Simulation summary

hexagonal ScRuIn (10-10) surface [#189], film thickness 4.4 Å by PBEsol+DMFT -> Sommerfeld coefficient γ 4.872 mJ/(mol K²)
BiAl2Se4 [P4/nnc] by a learned potential, harmonic, on a structure that the potential relaxed and DFT didn't -> upper-to-lower edge frequency ratio of the lowest phonon band gap (machine-learning potential, 1 if no gap) 1.39, zero-point vibrational energy (ZPVE) from a machine-learning interatomic potential 33.9 meV atom⁻¹, harmonic lattice entropy at 298 K from ML force field phonons 247.8 J/(mol K)
AlB2-type zirconium diboride by r2SCAN -> electron-phonon coupling strength 0.13, share of the total EPC constant due to the three lowest-frequency phonon branches 52 %, superconducting T_c 0.00 K, superconducting critical temperature T_c (anisotropic calculation) 0.00 K, electronic heat capacity coefficient renormalised by electron-phonon coupling 0.72 mJ/(K² mol of formula units), DOS at E_F summed over both spin channels 0.09 per eV per atom; vs expt.: Sommerfeld coefficient 0.93 mJ/(mol K²)
PrNi2Sb2 [P4/nmm] by r2SCAN (remark: 4f levels left out) -> ΔE_hull 0.0 meV atom⁻¹, density of states at the Fermi level 0.41 per eV per atom, bare Sommerfeld coefficient 4.85 mJ/(mol K²), ρ_calc 8.36 g/cm3, formation energy per atom including spin-orbit coupling -0.683 eV per atom
orthorhombic OsRuAl4 [#26] by PBEsol+DMFT -> Sommerfeld coefficient γ 7.512 mJ/(mol K²)
hexagonal Sc3Ti4 [#176] by r2SCAN -> ΔE_hull 83 meV atom⁻¹, cohesion energy 4.32 eV per atom, density of states at the Fermi level 0.93 per eV per atom, bare Sommerfeld coefficient 15.40 mJ/(mol K²), ρ_calc 3.82 g/cm3
tetragonal indium arsenate (InAsO4) [#141] by r2SCAN -> vibrational contribution to the entropy at 50 K 7.2 J/(mol K), vibrational contribution to the entropy at 100 K 30.0 J/(mol K), vibrational contribution to the entropy at 200 K 79.2 J/(mol K), vibrational contribution to the entropy at 298 K 118.8 J/(mol K), vibrational contribution to the entropy at 600 K 205.8 J/(mol K), vibrational contribution to the entropy at 1000 K 277.8 J/(mol K)
tetragonal RbRh2Sb2 [#139] by r²SCAN+rVV10, harmonic -> ratio of upper to lower edge energy of the lowest-energy phonon gap with the r2SCAN meta-GGA (taken as 1 if gapless) 1, phonon zero-point energy computed with the r2SCAN functional 25.7 meV atom⁻¹, r2SCAN vibrational entropy at 298 K 197.0 J/(mol K)
orthorhombic YSc2S3 [#71] by r2SCAN -> ΔE_hull 31 meV atom⁻¹, cohesion energy 5.65 eV per atom, density of states at the Fermi level 0.49 per eV per atom, bare Sommerfeld coefficient 6.96 mJ/(mol K²), ρ_calc 4.03 g/cm3
monoclinic Ag2SeS3 [#9] by r2SCAN -> vibrational contribution to the entropy at 50 K 49.8 J/(mol K), vibrational contribution to the entropy at 100 K 104.4 J/(mol K), vibrational contribution to the entropy at 200 K 184.2 J/(mol K), vibrational contribution to the entropy at 298 K 238.2 J/(mol K), vibrational contribution to the entropy at 600 K 338.4 J/(mol K), vibrational contribution to the entropy at 1000 K 414.0 J/(mol K)
orthorhombic CuNiTe3 [#36] by r2SCAN -> ΔE_hull 69 meV atom⁻¹, cohesion energy 3.17 eV per atom, density of states at the Fermi level 0.48 per eV per atom, bare Sommerfeld coefficient 5.65 mJ/(mol K²), ρ_calc 7.54 g/cm3, formation energy per atom including spin-orbit coupling -0.099 eV per atom
rhombohedral Mn2ZnC [#166] by r2SCAN -> ΔE_hull 28 meV atom⁻¹, cohesion energy 3.96 eV per atom, density of states at the Fermi level 0.48 per eV per atom, bare Sommerfeld coefficient 4.48 mJ/(mol K²), ρ_calc 6.88 g/cm3